DFT results

Experimentally, unstrained Ti (P63/mmc) has an electron–phonon coupling constant of 0.38 (by McMillan's formula, from Tc and Debye temperature, mu* = 0.13). Calculations on hexagonal close-packed titanium (-2.4% [11̄00] uniaxial strain) with DFT (r2SCAN) yield an electron-phonon coupling constant λ of 0.615 and an electrons' mean free path at 300 K of 2.713 nm.
With DFT (r2SCAN), we obtain for AgIrCu₂ in #47 (lattice fixed to that of Ru₂IrAg) an electron-phonon coupling constant λ of 0.659 and an electrons' mean free path at 300 K of 4.580 nm.
Calculations on AlNiZnHf in #216 with DFT (PBEsol) (remark: doubtful: two programs disagree under PBEsol) yield an electron-phonon coupling constant λ of 0.498.
Calculations on Hf₂CN in #51 (lattice fixed to that of Nb₂CN) with DFT (r2SCAN) yield an electron-phonon coupling constant λ of 0.464 and an electrons' mean free path at 300 K of 7.426 nm.
With DFT (PBEsol), we obtain for lutetium monosilicide (LuSi) in #63 an electron-phonon coupling constant λ of 0.255 and an electrons' mean free path at 300 K of 9.173 nm.
With DFT (PBEsol), we obtain for rock-salt ZrC in Fm-3m an electron-phonon coupling constant λ of 0.172 and an electrons' mean free path at 300 K of 21.46 nm.
Measurements on unstrained Ir (Fm-3m) find an electron–phonon coupling constant of 0.34 (by McMillan's formula, from Tc and Debye temperature with mu* = 0.13). With DFT (PBEsol), we obtain for fcc Ir in Fm-3m (+0.8% uniaxial strain along [110]) an electron-phonon coupling constant λ of 0.398 and an electrons' mean free path at 300 K of 9.069 nm.
With DFT (r2SCAN), we obtain for AlLi₂BaS₄ in #23 (lattice fixed to that of BaAg₂AlS₄) (remark: doubtful) an electron-phonon coupling constant λ of 0.850 and an electrons' mean free path at 300 K of 1.575 nm.
Calculations on IrV₆Ge in #200 with DFT (r2SCAN) yield an electron-phonon coupling constant λ of 0.975 and an electrons' mean free path at 300 K of 1.544 nm.
Calculations on ordered Zr₀.₂₅Hf₀.₇₅C in #47 (lattice fixed to that of ZrNb₃C₄) with DFT (PBEsol) yield an electron-phonon coupling constant λ of 0.146 and an electrons' mean free path at 300 K of 30.93 nm.